Calculated properties

CuCaF₄ [#140] by HSE -> mean free path above which phonons carry half of the heat at 300 K (Boltzmann transport, HSE06) 22.1 nm, relative weight of the four-phonon channel in the scattering of phonons that carry heat, from HSE06-based Boltzmann transport at 300 K 9.8 %